| formula | symmetry | theory | remark | result |
|---|---|---|---|---|
| CuTaO3F | P-1 | r2SCAN meta-GGA | - | conventional cell volume (12 atoms) 149.9 Å³ |
| Ba2TiTaO6 | P4/mmm | DFT-LDA | - | conventional cell volume (10 atoms) 127.9 Å³ |
| Ca2Co2AlC | Immm | r2SCAN meta-GGA | - | conventional cell volume (12 atoms) 216.4 Å³; volume per atom 18.03 Å³ |
| YbPd2Pt | P4/mmm | MACE-MPA-0 (machine-learned potential) | - | conventional cell volume 67.68 Å³; number of atoms in the cell 4 |
| TmSCl | Pmmn | r2SCAN+rVV10 | - | conventional cell volume 152.5 Å³; number of formula units Z 2 |
| AgBiTe2 | R-3m | r2SCAN+rVV10 | - | conventional cell volume (hexagonal axes, Z = 3) 348.4 Å³ |
| MgCdHfO4 | Imma | MACE-MPA-0 (machine-learned potential) | - | conventional cell volume 368.6 Å³; number of atoms in the cell 28 |
| Pu2TaRh9 | P-3m1 | DFT (PBEsol) | doubtful: a missing or small moment may come from starting with too little spin, or none | conventional cell volume (Z = 1) 178.6 Å³ |
| chalcopyrite ZnGeP2 | I-42d | r2SCAN meta-GGA | - | conventional cell volume (Z = 4) 318.3 Å³ |
| CdHgSe2 | P-4m2 | Stillinger-Weber (force field) | - | conventional cell volume 111.7 Å³; number of formula units Z 1 |
| ZnSn(BO3)2 | R-3 | r2SCAN meta-GGA | - | conventional cell volume (hexagonal axes) 289.2 Å³; number of formula units Z 3; volume per atom 9.640 Å³ |
| BaIrSiO6 | P312 | HSE06 hybrid DFT | - | conventional cell volume 123.7 Å³; number of formula units Z 1 |
| Rh7Sn | Fm-3m | r2SCAN meta-GGA | - | conventional cell volume 460.2 Å³; number of atoms in the cell 32; volume per atom 14.38 Å³ |
| Mg2Zn3S2Se3 | R3m | HSE06 hybrid DFT | - | conventional cell volume (hexagonal axes) 690.3 Å³; number of atoms in the cell 30; volume per atom 23.01 Å³ |
| ZrO2 | C2/m | HSE06 hybrid DFT | - | conventional cell volume 353.3 Å³; number of atoms in the cell 24; volume per atom 14.72 Å³ |
| MoCl3 | R-3c | mBEEF | not the ground state | conventional cell volume (hexagonal axes, Z = 6) 563.0 Å³; volume per atom 23.46 Å³ |